C4H8ClCuOS [P2_1/c, #14] by r2SCAN+rVV10 → gap slope with pressure 18.9 meV/GPa, calculated gap slope with log volume -0.32 eV, calculated least direct gap slope with log volume -0.37 eV, hydrostatic bulk modulus 16.7 GPa
Cd3HgZn2Se6 [P1, #1] by MACE-MPA-0 (machine-learned potential) → formation energy -0.59 eV/atom
Zn7Ga [Fm-3m, #225] by r²SCAN → absorption of a small sphere in water (400 to 700 nm) 7.2 μm²/μm³, absorption of a small sphere in water (700 to 1350 nm) 0.28 μm²/μm³
Cu2ZnGeS4 [Ama2, #40] by GGA-PBEsol → density of states within about 0.4 eV of the Fermi level 0.318 states/eV per atom